r²SCAN run on Ni5Zn4 (I4/mmm) finished: calculated electronic band gap = 0.0 eV
HSE06+D3(BJ) run on Bi4Ge3O12 (I4/mmm) finished: calculated electronic band gap = 2.5 eV; vs measured: Bi4Ge3O12 (eulytite, I-43d): band gap = 4.1 eV (298 K, approximate value)
HSE run on Na5TbMo4O16 (I41/a) (remark: 4f levels left out) finished: calculated electronic band gap = 5.4 eV
HSE run on LaAu4In (F-43m) finished: calculated electronic band gap = 0.0 eV
r²SCAN run on Sc2TiGeN (P4/mmm) finished: calculated electronic band gap = 0.0 eV
r²SCAN run on CaLaGeSn (Amm2) finished: calculated electronic band gap = 0.0 eV
HSE run on SrGa2Se4 (Cccm) finished: calculated electronic band gap = 2.8 eV
HSE run on Ba4PdAs2 (R-3m) finished: calculated electronic band gap = 0.0 eV